DFT results

Within mBJ, MgO4Sc2 (Cmce) (fixed MgLu2O4 cell) (remark: doubtful) is found to have a hole mass (harmonic mean over directions) of 1.605 m_e.
Within PBEsol + spin-orbit coupling, AgLi2Sn (F-43m) is found to have a phonon energy below which half of the resistivity at 77 K lies of 8.5 meV.
Within r²SCAN+rVV10, AgTeI3 (P1) is found to have an energy above hull of 57 meV/atom, a cohesive energy of 2.13 eV/atom, a density of 5.32 g/cm³ and a formation energy with spin-orbit coupling of -0.111 eV/atom.
Within r²SCAN+U, CaV2O4 (P21/c) is found to have an elastic constant (C11) of 316 GPa, an elastic constant (C12) of 123 GPa, an elastic constant (C13) of 98.7 GPa, an elastic constant (C22) of 344 GPa, an elastic constant (C23) of 118 GPa and an elastic constant (C33) of 317 GPa.
Within r²SCAN+rVV10, PaPuRb2Se4 (P2/m) is found to have a magnetisation of 0.32 T and a spin polarisation at Fermi level of 100 %.
GePtTa (P21/m) was studied in PBEsol, where its density equals 15.59 g/cm³, its mean distance to the nearest neighbour equals 2.565 Å, its lattice constant a equals 4.238 Å, its lattice constant b equals 3.496 Å, its lattice constant c equals 6.568 Å and its β of the conventional cell equals 100.9 °.
P21212 Pd7Se4(010) on F-43m TiPtGe(110) was studied in r²SCAN+rVV10 (remark: this method failed a lab check: work of separation), where its work of separation equals 2.73 J/m².
F6I2Sb (P-1) was studied in r²SCAN+rVV10 shifted to the HSE06 gap, where its calculated onset above band gap equals 0.12 eV, its onset of direct absorption at 10 per μm equals 2.38 eV, its direct absorption at 589 nm equals 0.23 per μm and its efficiency of an ideal solar cell 0.5 μm thick by direct absorption equals 16.2 %.